Calculated properties

With r2SCAN meta-GGA, we obtain for the barium bismuth copper oxide Ba2BiCu3O6 [P4/mmm] a bulk modulus −V(∂P/∂V) of 93.9 GPa.

Calculations on Sr2MnNbO6 [I4/m] with r2SCAN+U yield a bulk modulus −V(∂P/∂V) of 156 GPa.

With r2SCAN meta-GGA, we obtain for the yttrium bismuth oxide Y2Bi2O7 [P2_1] a bulk modulus −V(∂P/∂V) of 108 GPa.

Calculations on Ag3CuS2 [I41/a] with r2SCAN meta-GGA yield a bulk modulus −V(∂P/∂V) of 36.6 GPa.

Calculations on La21Mn8C12Sb7 [Fm-3m] with r2SCAN meta-GGA yield a bulk modulus −V(∂P/∂V) of 57.7 GPa.

With r2SCAN meta-GGA, we obtain for the scandium phosphide Sc5P2 [P-1] a bulk modulus −V(∂P/∂V) of 66.9 GPa.

Calculations on the Mg-Ti-Pt compound Mg4TiPt5 [P4/mmm] with r2SCAN meta-GGA yield a bulk modulus −V(∂P/∂V) of 143 GPa.

Calculations on K3Ho(PO4)2 [P2_1/m] with r2SCAN meta-GGA yield a bulk modulus −V(∂P/∂V) of 60.0 GPa.